DFT results

formula  space group  case  observed  theory  result
Pt3Zn  No. 221  with the lattice vectors of Pt3Sn  -  DFT-PBEsol  average nearest-neighbor distance 2.833 Å; ⟨dNN⟩ (Zn site, 12-fold coordination) 2.833 Å
Ni2O3  No. 167  -  Ni2O3 (phase not stated): formation enthalpy -489.5 kJ/mol  DFT-r2SCAN  E_form -0.88 eV/atom
NaW2O6  No. 123  compare: elements  -  DFT (LDA)  volume in the local-density approximation 12.27 Å³ per atom; formation energy in the local density approximation -2.495 eV/atom
CsHgI2Br  No. 25  -  -  r²SCAN+rVV10  volume 40.5 Å³ per atom
Pb3Bi  No. 25  -  -  DFT-r2SCAN  volume 31.3 Å³ per atom
BiSbTe3  -  As incorporated on the Te sublattice (next to 2 Bi and 4 Sb) in a sheet, 16.7% As substitution  -  DFT-r2SCAN  WF 5.21 eV
LaC2  No. 63  -  LaC2 (C11 type, tetragonal, I4/mmm): density 5.3 g/cm³  DFT-r2SCAN  density 6.20 g/cc; ΔE vs. competing phases 107 meV/atom; E_coh 6.60 eV/atom; electronic DOS g(EF) 0.21 per eV per atom
CaMn2P2  No. 164  -  -  DFT-r2SCAN  calculated Eg^dir 1.07 eV
GaAl2P2As  No. 8  -  -  DFT-PBEsol  lowest zone-center optical phonon frequency (negative if imaginary) 94.41 cm^-1; ε∞ (isotropic average) 9.573; direction-averaged lattice contribution to the thermal conductivity at 300 K 31.72 W/(m·K); mean κ_lat of the monoisotopic crystal at T = 300 K 32.18 W/(m·K); zero-frequency electronic refractive index (directional average) 3.094
ScAlN2  No. 166  -  -  AM05  volume 9.7 Å³ per atom
MgSbAs  I212121  -  -  DFT-HSE06  total magnetic moment per atom 0.00 μ_B/atom
Cs3W5S10F3  P-1  -  -  r²SCAN+rVV10  density 6.34 g/cc; E_coh 5.15 eV/atom
AuHg4  No. 139  -  -  the learned potential PET-MAD, at its own relaxed structure and not DFT's  MLIP-relaxed volume 24.91 Å³ per atom; MLFF-predicted E_form after MLFF relaxation 0.181 eV/atom; ML-potential decomposition energy (negative if stable, all structures relaxed with the same potential) 190 meV/atom
HfZrPdN  No. 63  -  -  DFT-r2SCAN  density 10.66 g/cc; ΔE vs. competing phases 71 meV/atom; E_coh 6.51 eV/atom; electronic DOS g(EF) 0.77 per eV per atom
Ba2MnNbO6  No. 139  neutral vacancy on the O sublattice, O-rich regime  -  DFT-r2SCAN  formation energy 4.25 eV
Si3Sn  P-4m2  +1.6% biaxial strain in the (001) plane  -  DFT-PBE  calculated direct band gap 0.450 eV